Computed values

crystal & space group & functional & estimated photon energy of the 5d–4f luminescence of divalent europium [eV] \\
\hline
double perovskite barium yttrium tantalate & Fm$\bar{3}$m, #225 & an estimate of Eu²⁺'s light (r2SCAN+U ΔSCF and a learned potential's force constants, scaled to measurement) & 3.00 \\